r²SCAN+rVV10 predicts that CsAsH [C2/m, #12] has an electron band mass of 0.74 mₑ.
r2SCAN predicts that EuBS3O12 [C2/c, #15] has an electron band mass of 31.00 mₑ.
r2SCAN predicts that TlH3F4 [R-3c, #167] has an electron band mass of 0.73 mₑ.
r²SCAN+D4 gives C6H4ClNO [P21] (+1% biaxial strain in the (100) plane) (remark: doubtful) an electron band mass of 4.41 mₑ.